First-principles data

Within r2SCAN, Sn$_2$PdMgBa in P4/nmm is found to have a quadrupole coupling size (Mg) of 2.32 MHz, a highest NQR line (Mg) of 0.697 MHz, a field gradient Vzz (Pd) of -3.22 ×10²¹ V/m², a field gradient's asymmetry (Pd) of 0.00, a quadrupole coupling size (Pd) of 51.4 MHz and a highest NQR line (Pd) of 15.4 MHz. ZnAu$_2$Ba$_5$ in I4/mcm was studied in r2SCAN, where its mean Bader basin volume (Ba) equals 36.5 Å³, its mean Bader basin volume (Au) equals 40.7 Å³ and its mean Bader basin volume (Zn) equals 54.2 Å³. PbSr$_2$ in Pnma was studied in HSE06+SOC, where its undoped Seebeck coefficient (300 K) equals -146 μV/K, its undoped Seebeck coefficient (600 K) equals -111 μV/K and its undoped Seebeck coefficient (900 K) equals -129 μV/K. Within r2SCAN, WTi$_3$B$_4$ in Pm is found to have an elastic constant (C44) of 259 GPa, an elastic constant (C55) of 205 GPa, an elastic constant (C66) of 216 GPa, an elastic constant (C15) of 9.3 GPa, an elastic constant (C25) of -2.8 GPa and an elastic constant (C35) of 9.5 GPa.